Simulation summary

formula	theory	remark	result	lab value
AlInP2(112) (P-4m2) [zincblende (110)]/La2O3(110) (Ia-3) heterostructure	r2SCAN+rVV10 with HSE06 band edges	-	VBO (AlInP2 − La2O3) 2.20 eV; CBO (AlInP2 − La2O3) -0.53 eV	-
Al2O3(0001) (R-3c)/Sb2TeSe2(0001) (R3m) heterostructure	r2SCAN+rVV10 with HSE06 band edges	-	VBO (Al2O3 − Sb2TeSe2) -1.92 eV; CBO (Al2O3 − Sb2TeSe2) 5.77 eV	-
F-43m YNiSb(110) on Pnnm RuSb2(110)	r2SCAN+rVV10 with HSE06 band edges	-	VBO (YNiSb − RuSb2) 0.35 eV; CBO (YNiSb − RuSb2) 0.23 eV	-
CuInSe2(110) (I-42d)/AlInP2(100) (P-4m2) [zincblende (110)] heterostructure	HSE06 hybrid DFT	not checked against measurements	VBO (CuInSe2 − AlInP2) 0.30 eV; CBO (CuInSe2 − AlInP2) -1.14 eV	-
BaMoO4(101) (I41/a)/ZrO2(100) (Pca21) heterostructure	r2SCAN+rVV10 with HSE06 band edges	-	VBO (BaMoO4 − ZrO2) -0.189 eV; CBO (BaMoO4 − ZrO2) -0.165 eV	-
P-4m2 HgCdTe2(100) [zincblende (110)] on P63mc CdSe(10-10)	r2SCAN+rVV10 with HSE06 band edges	-	VBO (HgCdTe2 − CdSe) 0.727 eV; CBO (HgCdTe2 − CdSe) -0.297 eV	-
InGaAs2(112) (P-4m2) [zincblende (110)]/AlInN2(100) (Pmc21) [wurtzite (11-20)] heterostructure	r2SCAN+rVV10 with HSE06 band edges	-	VBO (InGaAs2 − AlInN2) 1.28 eV; CBO (InGaAs2 − AlInN2) -0.68 eV	-
Cu2SnS3(010) (Cc)/Sc2Se3(001) (Fddd) heterostructure	r2SCAN+rVV10 with HSE06 band edges	-	VBO (Cu2SnS3 − Sc2Se3) 0.34 eV; CBO (Cu2SnS3 − Sc2Se3) -0.30 eV	-
La4O4Se3(110) (Amm2)/MoTe2(0001) (P63/mmc) heterostructure	r2SCAN+rVV10 with HSE06 band edges	-	VBO (La4O4Se3 − MoTe2) 0.382 eV; CBO (La4O4Se3 − MoTe2) 1.40 eV	-
Pb2ZrTiO6(110) (I4mm) [perovskite (100)]/PbTiO3(110) (Pm-3m) heterostructure	r2SCAN+rVV10 with HSE06 band edges	-	VBO (Pb2ZrTiO6 − PbTiO3) 0.559 eV	-
Pnma SnSe(100) on P-4m2 AlInP2(100) [zincblende (110)]	r2SCAN+rVV10 with HSE06 band edges	-	VBO (SnSe − AlInP2) 0.549 eV; CBO (SnSe − AlInP2) -0.655 eV	-
MoSe2(0001) (P63/mmc)/Gd3BiO3(001) (C2/m) heterostructure	r2SCAN+rVV10 with HSE06 band edges	4f levels left out	VBO (MoSe2 − Gd3BiO3) -1.24 eV; CBO (MoSe2 − Gd3BiO3) -0.46 eV	-
In2O3(100) (Ia-3)/Si2CN4(100) (Aea2) heterostructure	r2SCAN+rVV10 with HSE06 band edges	-	VBO (In2O3 − Si2CN4) -0.39 eV; CBO (In2O3 − Si2CN4) -3.55 eV	-
Rb2S(111) (Fm-3m)/Si(100) (Fd-3m) heterostructure, lattice match 3	r2SCAN+rVV10 with HSE06 band edges	-	VBO (Rb2S − Si) -1.82 eV; CBO (Rb2S − Si) 0.0268 eV	-
CuInS2(103) (I-42d)/CuGaS2(103) (I-42d) heterostructure	r2SCAN+rVV10 with HSE06 band edges	not checked against measurements	VBO (CuInS2 − CuGaS2) 0.07 eV; CBO (CuInS2 − CuGaS2) -0.93 eV	-
CaPtO3(010) (Cmcm)/MgF2(100) (P42/mnm) heterostructure	r2SCAN+rVV10 with HSE06 band edges	-	VBO (CaPtO3 − MgF2) 5.70 eV; CBO (CaPtO3 − MgF2) -0.83 eV	-
I-42d AgInSe2(101) on I-42d CdGeAs2(101), fit 2	r2SCAN+rVV10 with dielectric-dependent hybrid r2SCAN band edges	this method missed its lab check	VBO (AgInSe2 − CdGeAs2) -0.42 eV; CBO (AgInSe2 − CdGeAs2) 0.17 eV	-
TiO2(112) (I41/amd)/AlInP2(112) (P-4m2) [zincblende (110)] heterostructure	r2SCAN+rVV10 with HSE06 band edges	-	VBO (TiO2 − AlInP2) -2.95 eV; CBO (TiO2 − AlInP2) -1.55 eV	-
P-3m1 La2O3(0001) on R-3m YOF(0001)	r2SCAN+rVV10 with HSE06 band edges	-	VBO (La2O3 − YOF) -0.31 eV; CBO (La2O3 − YOF) -1.70 eV	-
SnO2(100) (P42/mnm)/Ag2O(110) (Pn-3m) heterostructure	r2SCAN+rVV10 with HSE06 band edges	-	VBO (SnO2 − Ag2O) -1.85 eV; CBO (SnO2 − Ag2O) -0.03 eV	-
Ga2O3(100) (C2/m)/Si(100) (Fd-3m) heterostructure	HSE06 hybrid DFT	this method missed its lab check	VBO (Ga2O3 − Si) -3.17 eV; CBO (Ga2O3 − Si) -0.12 eV	the interface of Si with Ga2O3 (amorphous): valence band offset = 3.5 eV (Si's edge is the higher, amorphous Ga2O3, by PLD, XPS Kraut method), conduction band offset = 0.2 eV (Ga2O3's edge is the higher, amorphous Ga2O3, by PLD, XPS Kraut method)
XeF4(10-2) (P21/c)/BiScO3(010) (Cc) heterostructure	r2SCAN+rVV10 with HSE06 band edges	-	VBO (XeF4 − BiScO3) -1.24 eV	-
InGaAs2(112) (P-4m2) [zincblende (110)]/AgAlS2(101) (I-42d) heterostructure	r2SCAN+rVV10 with HSE06 band edges	-	VBO (InGaAs2 − AgAlS2) 1.13 eV; CBO (InGaAs2 − AgAlS2) -1.50 eV	-
Fm-3m CsF(110) on Fddd Ag2SeO4(011)	r2SCAN+rVV10 with HSE06 band edges	-	VBO (CsF − Ag2SeO4) -1.44 eV; CBO (CsF − Ag2SeO4) 3.87 eV	-